Computed values

r2SCAN run on D022 TaNi3 (I4/mmm) finished: ρ × λ (directional average) = 13.41 10⁻¹⁶ Ω m², resistivity–mean free path product in the basal plane = 12.81 10⁻¹⁶ Ω m², c-axis resistivity–mean free path product = 14.79 10⁻¹⁶ Ω m², Poisson's ratio (Voigt–Reuss–Hill average) = 0.315, aggregate compressional wave velocity VP = 5.552 km/s, transverse sound velocity vt of the polycrystalline aggregate = 2.888 km/s
PBEsol run on Li2PdCu (Fm-3m) finished: theoretical Eg = 0.00 eV